First-principles data

1. stillwellite-type BaBPO$_{5}$: PBE0 magnetic moment 0.00 μB per formula unit
2. cubic Nb$_{2}$CrFe [Fm$\bar{3}$m]: r²SCAN magnetic moment 0.00 μB per formula unit
3. monoclinic U$_{2}$TiO$_{6}$ [C2/c]: r2SCAN+U magnetic moment 0.00 μB per formula unit
4. hexagonal LaCo$_{4}$B [P6/mmm]: PBEsol magnetic moment 3.2 μB per formula unit
5. monoclinic LiPu$_{2}$F$_{8}$ [C2/m]: r²SCAN magnetic moment 0.00 μB per formula unit
6. orthorhombic CdVO$_{3}$ [Pnma]: r²SCAN magnetic moment 1.0 μB per formula unit
7. monoclinic Cu$_{2}$ZnSiTeSe$_{3}$ [Cm]: r²SCAN magnetic moment 0.00 μB per formula unit
8. orthorhombic HfSnO$_{4}$ [Cmmm]: HSE06 magnetic moment 0.00 μB per formula unit
9. triclinic La$_{23}$ThOTe$_{46}$ [P1]: r²SCAN magnetic moment 0.00 μB per formula unit
10. Te2ICl [R3m]: vdW-DF-cx magnetic moment 0.00 μB per formula unit
11. tetragonal FeRhNi$_{2}$ [P4/mmm]: r2SCAN+SOC magnetic moment 5.47 μB per formula unit
12. tetragonal Ru$_{3}$Co$_{2}$Ni$_{3}$ [P$\bar{4}$m2]: PBE (remark: another spin order may be lower) magnetic moment 3.61 μB per formula unit
13. monoclinic SrMg$_{3}$In [C2/m]: r²SCAN magnetic moment 0.00 μB per formula unit
14. triclinic NaRu$_{2}$(P$_{2}$O$_{7}$)$_{2}$ [P$\bar{1}$]: r²SCAN magnetic moment 3.00 μB per formula unit
15. rhombohedral Na$_{2}$BiCuCl$_{6}$ [R3]: r2SCAN+rVV10 magnetic moment 0.00 μB per formula unit
16. orthorhombic FePd$_{4}$Au [Pmmm]: r²SCAN magnetic moment 4.28 μB per formula unit